Computed values

ZrHf4S6Se4 (P3m1), at 0.5 GPa
functional: HSE06+D3
volume change: -2.266 %

MoN2 (P63/mmc), at 20 GPa
functional: r2SCAN
volume change: -5.172 %